Calculated properties

Within hybrid DFT (HSE06), Cu in an interstitial position (Cu_i) in amorphous In0.4O0.6 (⟨…⟩ over sites) (remark: this method missed its lab check; a learned potential made the glass) is found to have a vertical level above valence band (charge +3 to +2) of 1.68 eV, a vertical level below conduction band (charge +3 to +2) of 0.44 eV, a vertical level above valence band (charge +1 to +2) of 0.41 eV and a vertical level below conduction band (charge +1 to +2) of 1.71 eV.